DFT results

orthorhombic YbYSe3 (Cmcm); r2SCAN+rVV10; PDOS(E_F) of ytterbium 5d orbitals per eV per atom of Yb 0.025; PDOS(E_F) of ytterbium 4f orbitals per eV per atom of Yb 1.38; PDOS(E_F) of yttrium 4d orbitals per eV per atom of Y 0.018; PDOS(E_F) of selenium 4p orbitals per eV per atom of Se 0.12
amorphous Ti18.7Hf14.7O66.7; r2SCAN with HSE06's shift (remark: a learned potential made the glass); calculated optical gap E_opt from Tauc extrapolation 4.189 eV; real part of the refractive index at 633 nm 2.269
monoclinic Sr2AgNpO6 (C2/m); DFT (r2SCAN); Ag-site V_zz 2.90 ×10²¹ V/m²; asymmetry parameter η of the Ag EFG tensor 0.69; Sr-site V_zz -4.59 ×10²¹ V/m²; asymmetry parameter η of the Sr EFG tensor 0.25; absolute value of the nuclear quadrupole coupling constant of strontium 33.9 MHz; maximum strontium nuclear quadrupole resonance (NQR) frequency 5.62 MHz
tetragonal BaLaBiCuO5 (P4mm); r2SCAN+U; number of electrons in occupied 6s states per Bi atom 1.7; VBM-referenced center of mass of the occupied Bi 6s partial DOS -8.74 eV; number of electrons in occupied 6p states per Bi atom 1.4; VBM-referenced center of mass of the occupied Bi 6p partial DOS -4.30 eV; number of electrons in occupied 3d states per Cu atom 9.2; VBM-referenced center of mass of the occupied Cu 3d partial DOS -4.22 eV
monoclinic Cs2La2CeSe6 (C2/m); r2SCAN+rVV10 shifted to the HSE06 gap; calculated offset of the absorption onset above the band gap 0.19 eV; photon energy hν at the 10 per micron onset of direct absorption 2.60 eV; absorption coefficient at 589 nm from direct transitions 0.00 per μm; theoretical maximum power conversion efficiency of a 0.5 μm thick solar cell from direct absorption 14.8 %
orthorhombic KV4O10 (Cmcm); r2SCAN+U; V–O nearest-neighbor distance 1.59 Å; K–O nearest-neighbor distance 2.85 Å
cubic SrMg4Sc (F-43m), uniaxial [110] strain of +2.4%; DFT-PBEsol (remark: without LO-TO splitting); highest Γ-point phonon frequency 318 cm^-1
rhombohedral LaZnSbO (R-3m), Sb-121 Mossbauer data; DFT (r2SCAN); Sb isomer shift relative to InSb 1.47 mm/s; quadrupole coupling eQV_zz at the Sb site -1.74 mm/s; Sb-site V_zz 3.98 ×10²¹ V/m²; asymmetry parameter η of the Sb EFG tensor 0.00
tetragonal Y3Sb2As (I4/mmm); r2SCAN+rVV10; PDOS(E_F) of yttrium 4d orbitals per eV per atom of Y 0.13; PDOS(E_F) of antimony 5s orbitals per eV per atom of Sb 0.001; PDOS(E_F) of antimony 5p orbitals per eV per atom of Sb 0.089; PDOS(E_F) of arsenic 4s orbitals per eV per atom of As 0.00; PDOS(E_F) of arsenic 4p orbitals per eV per atom of As 0.055
hexagonal Ta2V3Si (P6_3/mmc); PBEsol with spin–orbit coupling; TCR at 300 K 0.38 % per K; ρ(77 K) 8.7 μΩ·cm; resistivity of a 8 nm nanowire along the most favorable of the three axes at 300 K 61 μΩ·cm; current-weighted carrier mean free path ℓ (300 K) 2.1 nm; Drude scattering time τ at 300 K 6.3 fs; κ_e (Wiedemann–Franz, 300 K) 11 W/(m·K)
tetragonal Hf3ZrC4 (P4/mmm), neutral C vacancy (next to 5 Hf and 1 Zr), 32-atom simulation cell; HISS; density of states within about 0.4 eV of the Fermi energy 0.131 states/eV per atom
orthorhombic Y2PdPt (Pmc2_1); DFT (r2SCAN); L* 73; a* 4; CIE 1976 b* coordinate -1; chroma C* 4
mackinawite (FeS) (P4/nmm); r2SCAN+rVV10; formation energy relative to the convex hull 0.0 meV/atom; E_coh per atom 4.53 eV per atom; crystallographic density D_x 3.97 g/cm^3; vs expt.: density 4.3 g/cm³ (mackinawite, natural mineral, minor Ni, calculated from X-ray cell); FeS (phase not stated): cohesive energy 792 kJ/mol (heats of formation)
BaCu2Ge3O9·H2O (Cmcm); hybrid DFT (HSE06); electronic part of the relative permittivity (ε_el) 3.34; real part of the refractive index 1.83; double refraction 0.063; sub-bandgap reflectance 0.086; α_el 22.0 Å³ per formula unit
monoclinic K2LaAcTe4 (P2/m); r2SCAN shifted to the HSE06 gap with spin–orbit coupling; n(0) 2.40; electronic part of the relative permittivity (ε_el) 5.76; index of refraction n for 589 nm light 2.68; Δn (long-wavelength limit) 0.144; birefringence at 589 nm 0.247; photon energy hν at the 1 per micron onset of direct absorption 2.50 eV
rhombohedral SrSnSe2 (R-3m); r2SCAN+rVV10, without spin-orbit coupling, averaged at 300 K; average effective mass of holes 0.39 m0
trigonal HgSiS (P3m1); DFT-PBEsol; calculated E_g (direct) 1.050 eV
orthorhombic BaGe (barium monogermanide) (Cmcm); r2SCAN with spin–orbit coupling (remark: The undoped crystal's own electrons and holes change the coefficient by 10 μV/K or more up to 10²⁰ per cm³ at 300 K, up to 10²¹ at 600 K and up to 10²¹ at 900 K, and the second set's often at heavier doping and lower temperature too. Those values, of which some even have their sign reversed, hang on the overlap, and on giving electrons and holes the same relaxation time. r2SCAN can close a real gap. HSE06 gives these bands no gap); thermopower S (undoped, a direction, 300 K) -4 μV/K; thermopower S (undoped, a direction, 600 K) -8 μV/K; thermopower S (undoped, a direction, 900 K) -10 μV/K; undoped b-axis Seebeck coefficient at 300 K -72 μV/K; undoped b-axis Seebeck coefficient at 600 K -113 μV/K; undoped b-axis Seebeck coefficient at 900 K -145 μV/K
LaMg2Au2Ge2 (R-3m); DFT (r2SCAN); L* 75; a* -1; CIE 1976 b* coordinate -3; chroma C* 3
orthorhombic Ca6Au5Sb (Immm); DFT (r2SCAN); imaginary dielectric function ε_2 (interband only) at 0.5 eV 56; imaginary dielectric function ε_2 (interband only) at 0.75 eV 30; imaginary dielectric function ε_2 (interband only) at 1 eV 23; imaginary dielectric function ε_2 (interband only) at 1.25 eV 18; imaginary dielectric function ε_2 (interband only) at 1.5 eV 17; imaginary dielectric function ε_2 (interband only) at 2 eV 13
Ba2AlS4 (P21/m); r2SCAN+rVV10; imaginary dielectric function ε_2 (interband only) at 3 eV 0.09; imaginary dielectric function ε_2 (interband only) at 5 eV 3.6
tetragonal Li2LaGaO4 (I-42m); GAM; cell volume per atom 12.3 Å³/atom
C13H22O (P-1); r2SCAN+rVV10; formation energy relative to the convex hull 133 meV/atom; E_coh per atom 4.43 eV per atom; crystallographic density D_x 1.10 g/cm^3
orthorhombic LaIrSi2 (Cmcm); DFT (r2SCAN); bare plasma frequency ω_pl 4.52 eV; √⟨v_F²⟩ 5.72 ×10⁵ m/s; ρλ 14.8 ×10⁻¹⁶ Ω m²; smallest intraband plasma frequency 2.27 eV; highest plasma frequency ω_p in any direction 5.64 eV; product of bulk resistivity and mean free path (ρ_0λ) along the optimal axis 9.84 ×10⁻¹⁶ Ω m²
rhombohedral Co2MnSiO6 (R3); r2SCAN+U; net magnetization 0.30 μB per atom
tetragonal Na2HgO2 (I4/mmm); DFT (r2SCAN); compression modulus 51 GPa
tetragonal Y2RuAu (P4/mmm); DFT (r2SCAN) (remark: metallic, and in good metals electrons carry most of the heat); bulk/shear modulus ratio 2.65; longitudinal acoustic velocity 4.11 km s⁻¹; transverse acoustic velocity 2.06 km s⁻¹; Debye velocity 2.31 km s⁻¹; Debye characteristic temperature 248 K; κ_ph,min 0.60 W/(m·K)
BaLaPd2As2 (P-3m1), neutral Pd vacancy, 24-atom cell, from the pure elements; hybrid DFT (HSE06) (remark: doubtful: it includes the strain energy of another functional's geometry); formation energy E_f 1.48 eV
orthorhombic Mg2GaPN4 (Pmn2_1), substitutional Li on the Mg site; hybrid DFT (HSE06) (remark: further charges may be stable); (-/0) charge transition level above the VBM 0.73 eV; (-/0) charge transition level below the CBM 3.31 eV
orthorhombic UTcC2(001) slab (Pnma), C termination above U; DFT (r2SCAN); magnetization integrated within the sphere around each topmost U atom 1.37 μB
tetragonal RbBa2SbO (P4/mmm); hybrid DFT (HSE06); calculated band gap E_g 0.72 eV
orthorhombic YRhZn (Pnma); DFT (r2SCAN); a-axis plasma energy 4.0 eV; plasma frequency along the b axis 4.6 eV; ħω_p,c 3.0 eV